| Compound | Space group | Case | Theory | Remark | Result |
|---|---|---|---|---|---|
| BaGeTeO6 | P312, trigonal | vacancy on the Te sublattice | r²SCAN with HSE06 band edges | further charges may be stable | zero-phonon line for hole capture in charge state -1 2.61 eV; Franck–Condon shift for hole capture at charge -1 1.46 eV; emission peak energy for radiative hole capture in charge state -1 1.15 eV; photoluminescence linewidth at room temperature for recombination of a valence-band hole with the defect in charge state -1 0.68 eV |
| Hf2Ir3Pt3 | Pmmm, orthorhombic | - | r2SCAN meta-GGA | - | elastic constant C11 436 GPa; elastic constant C12 190 GPa; elastic constant C13 206 GPa; elastic constant C22 437 GPa; elastic constant C23 202 GPa; elastic constant C33 427 GPa |
| YAg3Ni4O12 | Im-3, cubic | - | r2SCAN meta-GGA | - | Curie temperature 440 K; mean-field ordering temperature 653 K; Weiss constant θ 653 K; bandwidth of spin-wave excitations 753 meV |
| Mg3ScTi15N20 | R3m, rhombohedral | anion: N | r2SCAN meta-GGA | - | ΔE_hydrolysis (to NH3) -1.70 eV per H₂O |
| Dy4UC4 | C2/m, monoclinic | - | r2SCAN meta-GGA | - | elongation of the equilibrium crystal shape 1.06; ECS flatness 1.155 |
| TiAlB4 | Immm | - | r2SCAN meta-GGA | - | reflectance at 450 nm 42 %; reflectance at 550 nm 50 %; reflectance at 633 nm 50 %; reflectance at 650 nm 50 % |
| UIBrF | R3m, rhombohedral | - | r²SCAN+rVV10 | - | m_e* (DOS) 1.1 m₀; 300 K effective density of conduction-band states N_C 3.1e+19 per cm³; spacing of the two lowest conduction bands in the spin channel of the CBM 0.37 eV; spin splitting between the conduction band edges 0.65 eV; hole effective mass m_p* 33 m₀; effective hole mass for density of states calculations 19 m₀ |
| Ba2Zn2Bi2O(0001) | P63/mmc, hexagonal | terminated by BaO over Zn and, on the other side, terminated by Zn over Bi | r²SCAN+rVV10 | - | mean E_surf 0.68 J m-2; mean tensile surface stress τ (in-plane average) 1.0 N/m |
| BaSrGe3 | Cmcm, orthorhombic | - | r2SCAN meta-GGA | - | Drude plasma frequency 3.26 eV; root mean square (RMS) electron velocity on the Fermi surface 4.45 ×10⁵ m/s; interconnect figure of merit ρλ 23.4 ×10⁻¹⁶ Ω m²; smallest principal plasma frequency 2.09 eV; maximum plasma frequency 4.55 eV; ρλ product along the best axis 12.8 ×10⁻¹⁶ Ω m² |
| Ni3Ir2PtCu9 | Cm | - | HSE06 hybrid DFT | - | density of electronic states g(E) within roughly 0.4 eV on either side of the Fermi level 0.265 states/eV per atom; spin polarization near the Fermi level -8.27 %; maximum spin magnetic moment on a single atom 1.127 μ_B |
| TlBa2DyS5 | Cmc21, orthorhombic | - | r²SCAN+rVV10 | - | energy separation between the two highest valence bands 0.00 eV |
| AuInSnS3 | Cmcm | holes | r²SCAN + spin-orbit coupling | The undoped crystal's own electrons and holes change the coefficient by 10 μV/K or more up to 10¹⁸ per cm³ at 900 K, and the second set's often at heavier doping and lower temperature too. Those values hang on the gap, and on giving electrons and holes the same relaxation time. r2SCAN usually makes a gap too narrow. HSE06 gives these bands a gap of 1.26 eV | maximum power factor divided by relaxation time at 900 K with a Seebeck coefficient magnitude of at least 100 μV/K 28 ×10¹⁰ W/(m K² s) |
| Na2MgHgF6 | R3 | - | G0W0+BSE | - | binding energy of the first direct exciton 1.630 eV; optical gap (lowest bright exciton) 3.801 eV; n at 589 nm including e–h interaction 1.523 |
| Cs3GdV2O8 | P-3m1 | - | r2SCAN meta-GGA | - | absolute difference between majority- and minority-spin VBM energies 0.06 eV; onset of opposite-spin states above the bottom of the conduction band 0.11 eV |
| NaHoS2 | R-3m, rhombohedral | n-type carriers | r²SCAN + spin-orbit coupling | - | max. power factor/τ (T = 300 K) 13 ×10¹⁰ W/(m K² s); max. power factor/τ (T = 600 K) 34 ×10¹⁰ W/(m K² s); max. power factor/τ (T = 900 K) 63 ×10¹⁰ W/(m K² s) |
| m-MgB12C2 | - | - | r2SCAN meta-GGA | - | m_e* (DOS) 0.45 m₀; 300 K effective density of conduction-band states N_C 7.6e+18 per cm³; ΔE to next CB 0.37 eV; hole effective mass m_p* 0.66 m₀; effective hole mass for density of states calculations 2.0 m₀; N_V (300 K) 7e+19 per cm³ |
| C12H16Br2CuN4O2 | P-1, triclinic | - | r²SCAN+rVV10 shifted to the HSE06 gap | - | calculated absorption onset energy minus bandgap 0.08 eV; threshold energy for direct absorption of 10 per micrometer 4.22 eV; absorption coefficient at 589 nm from direct transitions 0.00 per μm; ideal PCE at 0.5 μm absorber thickness (direct transitions only) 5.7 % |
| CrGeMoO6 | P42nm | - | r²SCAN+U | - | m_e* (DOS) 3.4 m₀; 300 K effective density of conduction-band states N_C 1.6e+20 per cm³; spacing of the two lowest conduction bands in the spin channel of the CBM 0.49 eV; hole effective mass m_p* 2.8 m₀; effective hole mass for density of states calculations 4.2 m₀; N_V (300 K) 2.1e+20 per cm³ |
| CaCu2Sn2 | C2/m, monoclinic | - | r2SCAN meta-GGA | - | wavelength of the reflectance dip 700 nm; reflectance at the local minimum of the reflection spectrum 46 % |
| AgScTe2 | P-3m1, trigonal | hole transport | r²SCAN + spin-orbit coupling | The undoped crystal's own electrons and holes change the coefficient by 10 μV/K or more up to 10¹⁸ per cm³ at 300 K, up to 10¹⁹ at 600 K and up to 10²⁰ at 900 K, and the second set's often at heavier doping and lower temperature too. Those values hang on the gap, and on giving electrons and holes the same relaxation time. r2SCAN usually makes a gap too narrow. HSE06 gives these bands a gap of 0.52 eV | max. power factor/τ (T = 300 K) 13 ×10¹⁰ W/(m K² s); max. power factor/τ (T = 600 K) 34 ×10¹⁰ W/(m K² s); max. power factor/τ (T = 900 K) 59 ×10¹⁰ W/(m K² s) |
| P-6m2 tungsten mononitride (10-10)/Pnma yttrium orthoaluminate (100) interface | - | - | r²SCAN+rVV10 with HSE06 band edges | this method failed a lab check: a barrier's change between two metals on one substrate | n-SBH 3.24 eV; p-SBH 4.11 eV |
| MgCdTe2(101) | Pm, monoclinic | terminated by CdTe (out of MgCdTe2) over MgCdTe2, from the bulk band edges | HSE06 hybrid DFT | - | surface electron affinity χ 3.17 eV |
| Cu4TiS4 | I-42m, tetragonal | - | r2SCAN meta-GGA | - | ρ 4.62 g/cm^3; formation energy with respect to competing phases -51 meV/atom; cohesive energy 4.29 eV atom⁻¹ |
| Na3MoF6 | P21/c, monoclinic | - | r²SCAN+U | - | local magnetic moment on Mo 1.74 μ_B |
| FrOH·H2O | Cmc21, orthorhombic | - | r²SCAN + spin-orbit coupling | - | r2SCAN band gap with spin-orbit coupling 4.47 eV |
| K2Mn3V2O8(OH)2 | C2/m, monoclinic | - | r²SCAN+U | - | closest O–H contact distance 0.97 Å; closest V–O contact distance 1.68 Å; closest Mn–O contact distance 2.10 Å; closest K–O contact distance 2.70 Å |
| Sr2InZrS5 | Cmc21 | - | r²SCAN shifted to the HSE06 gap | - | a-axis refractive index at 589 nm 1.47; refractive index along the b axis at 589 nm 2.45; RI at 589 nm (along c) 2.81 |
| RuSn2 | I4/mcm, tetragonal | - | r2SCAN meta-GGA | - | electron-phonon coupling strength 0.49; proportion of the total e-ph coupling strength λ carried by the three lowest-lying branches 43 %; critical temperature for superconductivity 0.72 K; anisotropic superconducting transition temperature 0.87 K; superconducting transition temperature from the McMillan formula 0.83 K; T_c^AD 0.84 K |
| barium antimonate | P-31m, trigonal | vacancy on the O sublattice | r²SCAN with HSE06 band edges | - | zero-phonon line for hole capture in charge state +1 2.55 eV; Franck–Condon shift for hole capture at charge +1 1.53 eV; average phonon energy for hole capture in charge state +1 41 meV; lower limit on the Huang–Rhys factor for hole capture by a center of charge +1 36.9; classical activation energy for non-radiative capture of a hole by the defect with charge +1 0.17 eV; emission peak energy for radiative hole capture in charge state +1 1.03 eV |
| BaYb2O4 | Pnma, orthorhombic | - | r2SCAN meta-GGA | - | convex hull distance ΔE_hull 0.0 meV/atom; cohesive energy 5.79 eV atom⁻¹; ρ 8.67 g/cm^3; heat of formation with spin-orbit effects included -3.329 eV atom⁻¹ |
| MgAl3 | P63/mmc | - | r2SCAN meta-GGA | - | optical dielectric constant (real part, 633 nm) -53; imaginary dielectric function ε_2(633 nm) 25 |
| RbSmP4O12 | C2/c | - | r2SCAN meta-GGA | 4f levels left out | convex hull distance ΔE_hull 0.0 meV/atom; ρ 3.70 g/cm^3 |